First-principles data

formula; symmetry; method; result
tetragonal FeIr₃Sc₄; I4/mmm; r²SCAN; "Sc 3d contribution to N(EF) in states per eV per Sc atom 0.17; Fe 3d contribution to N(EF) in states per eV per Fe atom 0.19; Ir 5d contribution to N(EF) in states per eV per Ir atom 0.13"
Fe3Ge2; P-6m2; r²SCAN; modulus of elasticity in shear 54 GPa